{"compound": "triclinic AsO2Cl3", "space_group": "P-1, triclinic", "method": "r2SCAN+D4", "unit cell volume (Z = 2) [Å³]": 262.6}
{"compound": "rhombohedral lead zinc sulfide PbZn3S4", "space_group": "R3m, rhombohedral", "method": "MACE-MPA-0 (machine-learned potential)", "unit-cell volume (hexagonal axes) [Å³]": 557.5, "number of atoms in the cell": 24, "volume per atom [Å³]": 23.23}
{"compound": "monoclinic intermetallic VNi2Sn", "space_group": "P21/m, monoclinic", "method": "r2SCAN", "unit cell volume [Å³]": 109.3, "number of formula units Z": 2}
{"compound": "rhombohedral In2SSe2", "space_group": "R-3m, rhombohedral", "method": "LDA", "cell volume (hexagonal axes) [Å³]": 347.1, "number of atoms in the cell": 15, "volume per atom [Å³]": 23.14}
{"compound": "orthorhombic GeSi3O8", "space_group": "Pmmm, orthorhombic", "method": "SevenNet-l3i5 (machine-learned potential)", "unit cell volume [Å³]": 101.0, "number of atoms in the cell": 12}
{"compound": "rhombohedral Zn4HgSe2Te3", "space_group": "R3m, rhombohedral", "method": "Stillinger-Weber (force field)", "unit cell volume (hexagonal axes, 30 atoms) [Å³]": 806.5}
{"compound": "rhombohedral intermetallic RhCo2Al4", "space_group": "R-3m, rhombohedral", "method": "PET-OMat-S (machine-learned potential)", "cell volume (hexagonal axes, 21 atoms) [Å³]": 286.3, "volume per atom [Å³]": 13.63}
{"compound": "cubic intermetallic NiPt2", "space_group": "Fm-3m, cubic", "method": "TPSS", "unit cell volume (Z = 4) [Å³]": 187.3}
{"compound": "Pd6Pt5Cu", "space_group": "Cmmm", "method": "r2SCAN", "unit cell volume (Z = 2) [Å³]": 355.0}
{"compound": "monoclinic In2AlGa5P6Bi2", "space_group": "Pm, monoclinic", "method": "PET-MAD-S 1.6 (machine-learned potential)", "unit cell volume [Å³]": 389.1, "number of atoms in the cell": 16}
{"compound": "calcite-type sodium nitrate", "method": "PBE", "unit cell volume (hexagonal axes) [Å³]": 394.0, "number of formula units Z": 6}
{"compound": "triclinic CdRbGeAs2", "space_group": "P-1, triclinic", "method": "r2SCAN+rVV10", "conventional cell volume (Z = 4) [Å³]": 545.2}
{"compound": "half-Heusler NiZrGe", "method": "PBEsol", "unit cell volume [Å³]": 197.2, "number of formula units Z": 4}
{"compound": "orthorhombic intermetallic Cs2Ba8Pt3Au7", "space_group": "Amm2, orthorhombic", "method": "PBE", "unit-cell volume [Å³]": 1383, "number of atoms in the cell": 40}
{"compound": "monoclinic C2H4N4", "space_group": "Cc, monoclinic", "method": "r2SCAN", "unit cell volume [Å³]": 410.8, "number of atoms in the cell": 40}
{"compound": "cubic calcium platinum germanide Ca3Pt4Ge13", "space_group": "Pm-3n, cubic", "method": "r2SCAN", "unit cell volume [Å³]": 750.4, "number of atoms in the cell": 40}